AuLaO₂ (space group Immm), temperature: 600 K by DFT-r2SCAN -> Λ_median of heat-carrying phonons 33 nm, median speed of heat-carrying phonons 1.9 km/s, median phonon lifetime (heat-carrying modes) 15 ps
AgBa₂SbO₆ (space group I4/m), temperature: 300 K by DFT-r2SCAN -> Λ_median of heat-carrying phonons 9.0 nm, median speed of heat-carrying phonons 2.5 km/s, median phonon lifetime (heat-carrying modes) 3.6 ps